Computed values

We ran rev-vdW-DF2 on NiTaF6 (space group C2/m) (remark: doubtful) and found that its hole mass (harmonic mean over directions) is 4.901 m_e.
When rhombohedral ordered In0.2Ga0.2Al0.6P (space group R3m) (+1.2% isotropic strain within the (0001) plane) is calculated with r2SCAN, the hole mass (harmonic mean over directions) is 0.354 m_e, the energy relative to the unstrained cell is 3.504 meV/atom and the mean in-plane stress, positive in tension is 2.174 GPa.
We ran LDA on C4H12CdI2N4S4 (space group Fdd2) (remark: doubtful) and found that its hole mass (harmonic mean over directions) is 3.086 m_e.
When beta-gallium(II) sulfide ([11-20] axis strained uniaxially by +0.75%) is calculated with rev-vdW-DF2, the hole mass (harmonic mean over directions) is 0.373 m_e, the energy relative to the unstrained cell is 0.314 meV/atom and the uniaxial stress, positive in tension is 0.757 GPa.
We ran r2SCAN on rhombohedral AlB6Sb7 (space group R3) and found that its hole mass (harmonic mean over directions) is 0.187 m_e.
We ran PBEsol on trigonal RbNiO6I (space group P312) (at p = 6 GPa) and found that its hole mass (harmonic mean over directions) is 3.541 m_e.
We ran LDA on tetragonal ordered Mg0.5Cd0.5SiP2 (space group I-4) and found that its hole mass (harmonic mean over directions) is 0.347 m_e.
When rhombohedral BaCaBiBr (space group R-3m) is calculated with WC, the hole mass (harmonic mean over directions) is 1.331 m_e.
We ran r2SCAN on monoclinic Ag2ZnGeSe2S2 (space group C2) and found that its hole mass (harmonic mean over directions) is 0.327 m_e, its highest zone-centre vibration of the computed cell is 358.7 cm⁻¹ and its energy of mixing from Ag2ZnGeS4 and Ag2ZnGeSe4 in the I-42m structure is 0.514 meV/atom.
When cubic RbKO (space group F-43m) is calculated with LDA (remark: doubtful), the hole mass (harmonic mean over directions) is 2.931 m_e.
We ran PBEsol on Sc4In3N7 (space group I4/mmm) (+0.5% biaxial strain in the (001) plane) and found that its hole mass (harmonic mean over directions) is 0.492 m_e, its energy relative to the unstrained cell is 0.597 meV/atom and its mean in-plane stress, positive in tension is 1.776 GPa.
We ran r²SCAN+rVV10 on monoclinic Ta2SnO6 (space group C2/m) and found that its hole mass (harmonic mean over directions) is 1.565 m_e.
We ran r2SCAN on monoclinic LuBiO4 (space group C2/c) and found that its hole mass (harmonic mean over directions) is 2.967 m_e.
When rhombohedral LaSn2BiO6 (space group R-3) ([11-20] axis strained uniaxially by +1%) is calculated with r2SCAN (remark: doubtful), the hole mass (harmonic mean over directions) is 1.543 m_e.
We ran PBEsol+D3(BJ) on Al4S4BrClI2 (space group P1) and found that its hole mass (harmonic mean over directions) is 0.721 m_e.
When monoclinic ordered Rb1.25K0.75S (space group Pm) is calculated with r2SCAN, the hole mass (harmonic mean over directions) is 1.930 m_e.
When monoclinic Li2MgSnS4 (space group Pc) is calculated with PBEsol, the hole mass (harmonic mean over directions) is 0.700 m_e.
When hexagonal ordered Sc1.5Ga0.5YN3 (space group P-6m2) is calculated with rev-vdW-DF2, the hole mass (harmonic mean over directions) is 0.347 m_e.
We ran PBEsol on cubic nickel(II) orthosilicate (space group Fd-3m) (remark: doubtful) and found that its hole mass (harmonic mean over directions) is 1.456 m_e.
When C2H6Br5SeTa (space group Cmc21) is calculated with MS1, the hole mass (harmonic mean over directions) is 2.239 m_e.
We ran SCAN on tetragonal ordered Si0.5Ge0.5S2 (space group I-4) (-3% biaxial strain in (100), no Poisson relaxation) (remark: doubtful) and found that its hole mass (harmonic mean over directions) is 1.076 m_e.
When trigonal Hg3Cd3S5Se (space group P3m1) is calculated with TASK, the hole mass (harmonic mean over directions) is 0.294 m_e.
When CaMn2O8 (space group P-3m1) is calculated with optB88-vdW (remark: doubtful), the hole mass (harmonic mean over directions) is 2.684 m_e.
When KAgO2 (space group Pmmm) (-2% biaxial strain in the (001) plane) is calculated with TASK, the hole mass (harmonic mean over directions) is 1.826 m_e.